r²SCAN gives the (001) surface of MgPd3Al2 [P4/mmm] (ending in half a plane of Mg over Pd) a surface energy of 1.49 J/m2. PET-OMat-S (machine-learned potential) predicts that the (100) surface plane of tetragonal Si2 Ta2 V1 [P4/mbm] (slab thickness = 9.7 Å) has a surface energy of 2.52 J/m2.